BaSrSbBr (space group R3m) by r2SCAN+rVV10+SOC => volume of the conventional unit cell (hexagonal axes, Z = 3) 465.7 Å³
ZnWSe₄ (space group Pnc2) by PET-OMat-S (machine-learned potential) => volume of the conventional unit cell (12 atoms) 265.1 Å³, volume per atom 22.09 Å³
Hf₃Ir (space group Pm-3n) by r²SCAN => volume of the conventional unit cell (8 atoms) 152.2 Å³
wurtzite ZnO (space group P6₃mc) by PBE => volume of the conventional unit cell (4 atoms) 49.61 Å³
AlMo₂N₅ (space group P-1) by r²SCAN => volume of the conventional unit cell 902.4 Å³, number of atoms in the cell 64, volume per atom 14.10 Å³
Heusler ScPd2In (space group Fm-3m) by HSE06 => volume of the conventional unit cell (16 atoms) 280.3 Å³, volume per atom 17.52 Å³
ZrTi3O8 (space group Cmmm) by PBE => volume of the conventional unit cell 270.0 Å³, number of formula units Z 2
Ag₂NbSbO₆ (space group C2) by r²SCAN => volume of the conventional unit cell 317.2 Å³, number of formula units Z 2
Sr₂Pt₃O₈ (space group R-3m) by WC => volume of the conventional unit cell (hexagonal axes) 555.9 Å³, number of atoms in the cell 39
TaNbW6 (space group Cmmm) by r2SCAN+SOC => volume of the conventional unit cell 261.4 Å³, number of formula units Z 2
MgZn₄O₅ (space group P3m1) by r2SCAN+rVV10 => volume of the conventional unit cell (20 atoms) 234.2 Å³
FeCo₂Pd (space group P4mm) by r²SCAN (remark: doubtful: it relaxed to a cell whose proportions differ from the given one's by over 8%) => volume of the conventional unit cell 49.31 Å³, number of atoms in the cell 4